DFT results

1. ordered Ta0.1Nb0.9 (P4/mmm): hybrid DFT (HSE06) calculated band gap E_g 0.00 eV
2. MnSe2 (P-3m1), spins up-up-down: LDA+SOC magnetization M 0.29 μB per atom; vs expt.: MnSe2 (P-3m1): saturation moment per atom = 1.3 μB (monolayer, film, approximate, MBE-grown on GaSe-seeded GaAs)
3. Ba3Pd (Cmcm): r2SCAN+rVV10 E_f -0.29 eV atom⁻¹
4. Y6WO12 (R-3), +1% uniaxial strain along [0001]: TASK (remark: doubtful) CBM effective mass 7.53 mₑ
5. Sn3Y5 (P63/mcm): DFT (r2SCAN) Y 4d contribution to N(E_F) in states per eV per Y atom 0.72, Sn 5s contribution to N(E_F) in states per eV per Sn atom 0.006, Sn 5p contribution to N(E_F) in states per eV per Sn atom 0.071
6. PdCo2K2Se4 (Fmmm): DFT (r2SCAN) volume per atom 24.3 A^3/atom
7. Sn4AgRu (I4/mcm): DFT (r2SCAN) electronic density of states N(E_F) with SO coupling 0.40 per eV per atom
8. ReRb3O4 (Imm2): DFT (PBEsol) softest optical mode frequency at q = 0 (negative if unstable) -31.38 cm-1, ⟨ε_∞⟩ 3.279, directionally averaged long-wavelength refractive index 1.811
9. Ca(N3)2·2H2O (P21/c): r2SCAN+rVV10 mean on-site interatomic force constant (IFC) for Ca 112 N/m, mean on-site interatomic force constant (IFC) for O 515 N/m, mean on-site interatomic force constant (IFC) for N 712 N/m, mean on-site interatomic force constant (IFC) for H 234 N/m
10. RaEuCuFeO5 (P4mm): r2SCAN+U shifted to the HSE06 gap n_o(589 nm) 2.44, c-axis refractive index at 589 nm 2.10
11. Fe2P-type Mn2P (P-62m): DFT (r2SCAN) rigidity modulus 87 GPa, Young's modulus of elasticity 208 GPa
12. Ca5Au (Pnma): DFT (r2SCAN) E_f -0.33 eV atom⁻¹
13. SnI2O6F2 (P21): r2SCAN+rVV10 E_hull 0.0 meV per atom, cohesive energy E_c 3.39 eV atom⁻¹, theoretical density 5.28 g cm⁻³, formation energy with SOC -1.084 eV atom⁻¹
14. amorphous ZrHfOx (Zr:Hf = 66:34): r2SCAN+rVV10 (remark: a learned potential made the glass) minimum thermal conductivity κ_min at 300 K from the Cahill model 1.0 W m-1 K-1, Cahill minimum lattice thermal conductivity κ_min at high temperature 1.1 W m-1 K-1, longitudinal sound velocity v_l 5.42 km s⁻¹, transverse elastic wave velocity 2.74 km s⁻¹
15. amorphous Sn0.52Ga0.24Zn0.24O1.64: r2SCAN+rVV10 (remark: a learned potential made the glass) mass per unit volume 6.16 g cm⁻³
16. CoSnGe (F-43m), (110) face, 6.2 Å film: DFT (PBEsol) calculated band gap E_g 0.00 eV
17. C10H12O3 (P-1): r2SCAN+rVV10 hole effective mass at 3° from the a axis 3.0 mₑ, effective mass of holes at an angle of 9° to [011] 11 mₑ
18. NiPd3Se6 (R3): DFT (r2SCAN) number of electrons in occupied 3d states per Ni atom 8.7, centre of gravity of the occupied Ni 3d states with respect to the Fermi energy -2.34 eV, number of electrons in occupied 4d states per Pd atom 8.8, centre of gravity of the occupied Pd 4d states with respect to the Fermi energy -3.67 eV, number of electrons in occupied 4p states per Se atom 4.3, centre of gravity of the occupied Se 4p states with respect to the Fermi energy -3.65 eV
19. HfGd2O5 (C2/c), at 300 K: DFT (r2SCAN) phonon thermal conductivity 2.0 W m-1 K-1, lattice thermal conductivity κ_pure of isotopically pure material 2.0 W m-1 K-1, lattice thermal conductivity at a grain size of 100 nm 1.8 W m-1 K-1, lattice thermal diffusivity (D_lat) 0.85 mm²/s, volumetric heat capacity at constant volume 2.32 MJ/(m³ K), mode-heat-capacity-weighted average anharmonic linewidth as a percentage of frequency 3.6
20. Nb3Bi4LiO14 (C2/c): DFT (r2SCAN) main component V_zz of the EFG tensor at Li -0.195 ×10²¹ V/m², Li-site field-gradient asymmetry parameter 0.07, abs(C_Q) for Li 0.189 MHz, highest nuclear quadrupole resonance frequency of lithium 0.094 MHz
21. VRbH2Cl8 (P-1): r2SCAN+rVV10 shifted to the HSE06 gap long-wavelength refractive index 2.16, high-frequency dielectric constant 4.66, refractive index n (λ = 589 nm) 3.16, long-wavelength birefringence 0.132, birefringence (λ = 589 nm) 0.802, energy at which direct absorption first reaches 1 per micrometre 2.07 eV
22. SrLa2S2F4 (I4/mmm): DFT (r2SCAN) (remark: without LO-TO splitting) highest optical phonon frequency at Γ 380 cm-1
23. RuPd2O6 (P42/mnm): DFT (r2SCAN) unscreened plasma frequency 1.58 eV, Fermi velocity v_F (rms) 1.54 ×10⁵ m/s, bulk resistivity × electron mean free path 35.8 ×10⁻¹⁶ Ω m², minimum plasma frequency 1.49 eV, largest principal plasma frequency 1.63 eV, product of bulk resistivity and mean free path (ρ_0λ) along the optimal axis 34.7 ×10⁻¹⁶ Ω m²
24. MoNb6Ta5 (Cmmm): DFT (r2SCAN) bare Drude plasma energy 6.84 eV, lowest of the three principal unscreened plasma energies 6.31 eV, lowest plasmon energy 11.51 eV, quasi-static Q_LSPR (−ε_1/ε_2) at 633 nm 0.08, solar absorptance of an opaque sample 32 %, luminous transmittance of a 10 nm thick film 25 %
25. CaCu2GaS4 (I-42m): hybrid DFT (HSE06) maximum absolute site-projected moment within Cu spheres 0.22 Bohr magnetons
26. alabandite (MnS): DFT (r2SCAN) theoretical density 4.19 g cm⁻³, cohesive energy E_c 4.17 eV atom⁻¹; vs expt.: density = 4 g/cm³ (α, cubic, 298 K), cohesive energy = 773.7 kJ/mol, or 4.009 eV per atom (298.15 K, atomisation enthalpy at 298 K)
27. In4GeS4 (Pa-3): r2SCANh calculated direct band gap 2.16 eV, calculated band gap including spin-orbit coupling 2.12 eV, theoretical density 4.74 g cm⁻³, decomposition energy (negative if stable) -17 meV per atom
28. SnPbMgTe3 (P3m1), +3% uniaxial strain along [0001], other dimensions held: hybrid DFT (HSE06) mean nearest-neighbour (NN) spacing 3.113 angstrom, distance from lead to the closest atom in its first coordination shell 3.213 angstrom, d_max from Pb to its first coordination shell 3.345 angstrom
29. cubic perovskite HgRbF3: hybrid DFT (HSE06) high-frequency dielectric constant 2.52, RI 1.59, double refraction 0.000, sub-gap reflectivity R 0.051, electronic dipole polarizability 7.49 Å³ per formula unit
30. NiPdPt2 (P4/mmm): DFT (r2SCAN) calculated band gap including spin-orbit coupling 0.00 eV
31. SnAg3P7 (P21/m), at 300 K: DFT (r2SCAN) percentage ratio of third-order to harmonic forces under classical thermal sampling 18, four-phonon percentage of the total scattering rate of heat-carrying phonons 10, percentage contribution of tunneling to thermal conductivity 4
32. BaTe3O8 (C2/c): DFT (r2SCAN) number of electrons in occupied 2p states per O atom 5.1, occupied O 2p band centre relative to the VBM -2.37 eV